Computed values

- Zr₂VFe₃ in R3̄m: MACE-MPA-0 (machine-learned potential) isotropic shear modulus μ (Hill approximation) 54.75 GPa, modulus of elasticity (Hill average) 148.0 GPa, c11 284.9 GPa, c12 122.8 GPa, c13 113.7 GPa, c33 233.9 GPa
- Cs₂KCrCl₆ in Fm3̄m: HSE06 hybrid DFT computed electronic band gap 4.29 eV